Simulation summary

At the r2SCAN level, Sc3CoGa3Sn2 in P-62m shows a volume of the unit cell (9 atoms) of 170.8 Å³. At the PW91 level, Ni6AsP2 in P-6 shows a volume of the unit cell of 105.6 Å³ and a number of atoms in the cell of 9. According to PBE, CaRu2HfO6 in R32 has a volume of the unit cell (hexagonal axes, Z = 3) of 337.2 Å³. According to LDA, NiBiSe in Pmn21 has a volume of the unit cell of 118.1 Å³ and a number of formula units Z of 2. According to r2SCAN, Ti6C2N in P42/mnm has a volume of the unit cell of 230.9 Å³ and a number of formula units Z of 2. According to r2SCAN, BaCaGa in P-1 has a volume of the unit cell of 216.6 Å³ and a number of atoms in the cell of 6. At the r2SCAN level, Fe2Co in P-3m1 shows a volume of the unit cell (Z = 1) of 34.40 Å³. According to MEAM (force field), V7Ni in Im-3m has a volume of the unit cell (16 atoms) of 211.7 Å³. At the r2SCAN level, LiAsSe2 in Cc shows a volume of the unit cell (Z = 4) of 363.5 Å³. According to HSE06, Tl2SeO4 in Pnma (remark: it relaxed far from the starting structure) has a volume of the unit cell (28 atoms) of 567.6 Å³ and a volume per atom of 20.27 Å³. According to HSE06, PtSi2 in Fm-3m has a volume of the unit cell of 189.8 Å³ and a number of atoms in the cell of 12. At the HSE06 level, Pd5SnAs2 in Immm shows a volume of the unit cell (Z = 2) of 269.0 Å³ and a volume per atom of 16.81 Å³. At the r²SCAN+rVV10 level, Na2AgBi in Cmme shows a volume of the unit cell of 442.4 Å³ and a number of atoms in the cell of 16. At the PBEsol level, AgAlIn2 in Amm2 shows a volume of the unit cell (Z = 2) of 171.1 Å³ and a volume per atom of 21.38 Å³. According to TM, Ag7Si in Fm-3m has a volume of the unit cell of 526.1 Å³ and a number of formula units Z of 4. At the MACE-MPA-0 (machine-learned potential) level, Si4Ge3Sn in Cm shows a volume of the unit cell (16 atoms) of 371.6 Å³. At the r2SCAN level, Mg2CdB2 in R-3m shows a volume of the unit cell (hexagonal axes) of 422.4 Å³ and a number of formula units Z of 6. According to PBEsol+SOC, face-centered cubic elemental silver has a volume of the unit cell (4 atoms) of 66.40 Å³. At the SevenNet-l3i5 (machine-learned potential) level, Zr2NbN3 in P-3m1 shows a volume of the unit cell (Z = 1) of 70.95 Å³. At the r2SCAN level, Ni2NbSn in P63/mmc shows a volume of the unit cell (Z = 2) of 118.7 Å³ and a volume per atom of 14.84 Å³. At the r2SCAN level, magnesium closo-dodecaborate in R-3 shows a volume of the unit cell (hexagonal axes, Z = 3) of 714.0 Å³. According to r²SCAN+rVV10, ReTe2 in P-1 has a volume of the unit cell of 309.6 Å³, a number of formula units Z of 4 and a volume per atom of 25.80 Å³. According to r²SCAN+rVV10, Cs2CdS2 in I4/mmm has a volume of the unit cell (Z = 2) of 423.1 Å³. According to rev-vdW-DF2, rubidium pentafluoroaluminate in P4/mmm has a volume of the unit cell (8 atoms) of 145.4 Å³. At the SCAN level, Sr2CaSnO in P4/mmm shows a volume of the unit cell of 128.1 Å³ and a number of atoms in the cell of 5. According to r2SCAN, BaPb3 in Pm-3m has a volume of the unit cell of 133.4 Å³ and a number of atoms in the cell of 4. According to r2SCAN, HfZrSn2Se8 in I-4m2 has a volume of the unit cell of 662.4 Å³, a number of formula units Z of 2 and a volume per atom of 27.60 Å³. According to r2SCAN, YMo2Si in Cmcm has a volume of the unit cell of 311.4 Å³ and a number of atoms in the cell of 16. At the RPBE level, Ti2PtAu in P4/mmm shows a volume of the unit cell (4 atoms) of 66.48 Å³. At the PET-OMat-S (machine-learned potential) level, Y3Sc7 in C2/m shows a volume of the unit cell (Z = 2) of 537.1 Å³. At the GFN1-xTB (tight binding) level, ordered InP0.5As0.5 in P3m1 shows a volume of the unit cell of 109.0 Å³, a number of atoms in the cell of 4 and a volume per atom of 27.24 Å³. According to MACE-MPA-0 (machine-learned potential), Sr2ZrHfO6 in I4/m has a volume of the unit cell of 283.6 Å³, a number of formula units Z of 2 and a volume per atom of 14.18 Å³.